Computed values

Al3LuO6 (space group P2_12_12_1, #19) by r2SCAN → conventional cell volume (80 atoms) 757.6 Å³
Al2NbRu (space group I-4m2, #119) by PET-OMat-S (machine-learned potential) → unit-cell volume (8 atoms) 123.0 Å³
BaCaAg4Sn4 (space group Cmmm) by MACE-MPA-0 (machine-learned potential) → volume of the unit cell 528.7 Å³, number of formula units Z 2, volume per atom 26.43 Å³
SrGa2Sb2O7 (space group R32) by r2SCAN → unit cell volume (hexagonal axes) 609.1 Å³, number of atoms in the cell 36
Al2BiNi4Sb (space group Pm, #6) by LDA → conventional cell volume 115.5 Å³, number of atoms in the cell 8
AuCs2P (space group Cmcm, #63) by SG4 → volume of the unit cell (16 atoms) 532.9 Å³
Ni4PtSi10 (space group Immm, #71) by PBE → volume of the conventional unit cell (30 atoms) 421.9 Å³
HfZrO4 (space group Cmmm) by PBEsol → volume of the unit cell (12 atoms) 150.4 Å³, volume per atom 12.54 Å³
Cs4SeTe (space group P4/mmm, #123) by r2SCAN → volume of the conventional unit cell 329.5 Å³, number of formula units Z 1
F5MnSc (space group C2/c, #15) by PBEsol → unit cell volume 394.1 Å³, number of atoms in the cell 28
IrNi2V (space group P4/mmm, #123) by PBEsol → volume of the unit cell (Z = 1) 47.24 Å³
Co3Sc2Si (space group P6_3/mmc, #194) by r2SCAN → unit cell volume (12 atoms) 166.1 Å³